{"formula": "La2Ni5Si4", "sg": "No. 69", "xc": "r2SCAN", "interband ε2 (0.5 eV)": 59, "interband ε2 (0.75 eV)": 28, "interband ε2 (1 eV)": 22, "interband ε2 (1.25 eV)": 14, "interband ε2 (1.5 eV)": 12, "interband ε2 (2 eV)": 12}
{"formula": "Co2NiPdN", "sg": "No. 123", "xc": "r2SCAN", "interband ε2 (3 eV)": 11, "interband ε2 (5 eV)": 8.9}
{"formula": "CoPdGa2", "sg": "No. 123", "xc": "r2SCAN", "interband ε2 (0.5 eV)": 25, "interband ε2 (0.75 eV)": 13, "interband ε2 (1 eV)": 13, "interband ε2 (1.25 eV)": 11, "interband ε2 (1.5 eV)": 9.9, "interband ε2 (2 eV)": 10}
{"formula": "NiRu5Ga6", "sg": "Immm", "xc": "r2SCAN", "interband ε2 (0.5 eV)": 66, "interband ε2 (0.75 eV)": 27, "interband ε2 (1 eV)": 15, "interband ε2 (1.25 eV)": 9.5, "interband ε2 (1.5 eV)": 9.4, "interband ε2 (2 eV)": 13}
{"formula": "Hf3Cu4Si2", "sg": "No. 189", "xc": "r2SCAN", "interband ε2 (3 eV)": 16, "interband ε2 (5 eV)": 10}
{"formula": "LaCuGeN", "sg": "No. 129", "xc": "r2SCAN", "interband ε2 (0.5 eV)": 6.1, "interband ε2 (0.75 eV)": 17, "interband ε2 (1 eV)": 6.5, "interband ε2 (1.25 eV)": 4.8, "interband ε2 (1.5 eV)": 8.2, "interband ε2 (2 eV)": 7.9}
{"formula": "ScIrPtZn", "sg": "No. 216", "xc": "r2SCAN", "interband ε2 (3 eV)": 9.6, "interband ε2 (5 eV)": 12}
{"formula": "CaMg3In4", "sg": "No. 123", "xc": "r2SCAN", "interband ε2 (3 eV)": 9.7, "interband ε2 (5 eV)": 2.2}
{"formula": "HfMo", "sg": "Imma", "xc": "r2SCAN", "interband ε2 (3 eV)": 24, "interband ε2 (5 eV)": 13}
{"formula": "CaNi2Zn9", "sg": "No. 191", "xc": "r2SCAN", "interband ε2 (0.5 eV)": 69, "interband ε2 (0.75 eV)": 53, "interband ε2 (1 eV)": 41, "interband ε2 (1.25 eV)": 37, "interband ε2 (1.5 eV)": 27, "interband ε2 (2 eV)": 22}
{"formula": "Ca2CuAg", "sg": "No. 11", "xc": "r2SCAN", "interband ε2 (0.5 eV)": 37, "interband ε2 (0.75 eV)": 44, "interband ε2 (1 eV)": 25, "interband ε2 (1.25 eV)": 16, "interband ε2 (1.5 eV)": 12, "interband ε2 (2 eV)": 11}
{"formula": "Hg", "sg": "No. 229", "xc": "r2SCAN", "interband ε2 (3 eV)": 20, "interband ε2 (5 eV)": 2.5}
{"formula": "ScPdGa", "sg": "No. 62", "xc": "r2SCAN", "interband ε2 (3 eV)": 10, "interband ε2 (5 eV)": 8.9}
{"formula": "Sc5Te6", "sg": "No. 12", "xc": "r²SCAN+rVV10", "interband ε2 (3 eV)": 7.1, "interband ε2 (5 eV)": 7.8}
{"formula": "Mg3Ag2Al7", "sg": "No. 166", "xc": "r2SCAN", "interband ε2 (0.5 eV)": 125, "interband ε2 (0.75 eV)": 79, "interband ε2 (1 eV)": 54, "interband ε2 (1.25 eV)": 48, "interband ε2 (1.5 eV)": 51, "interband ε2 (2 eV)": 32}
{"formula": "MnNi4Ir", "sg": "No. 65", "xc": "r2SCAN", "interband ε2 (0.5 eV)": 97, "interband ε2 (0.75 eV)": 78, "interband ε2 (1 eV)": 59, "interband ε2 (1.25 eV)": 45, "interband ε2 (1.5 eV)": 36, "interband ε2 (2 eV)": 29}